cubic Ge3 Ru8 Sn1 Zr4 in Pm-3m, cubic was studied in r2SCAN, where its volume of the conventional unit cell (16 atoms) equals 249.9 Å³.
Within rSCAN, Cs2FBr in P4/mbm is found to have a cell volume (8 atoms) of 284.8 Å³.
Within r²SCAN+rVV10, orthorhombic Ge4 Se3 Te1 in Pmn2_1, orthorhombic is found to have a volume of the conventional unit cell (16 atoms) of 387.5 Å³ and a volume per atom of 24.22 Å³.
Ga5Al5C6As2 in P3m1 was studied in PBEsol, where its unit-cell volume equals 254.6 Å³ and its number of formula units Z equals 1.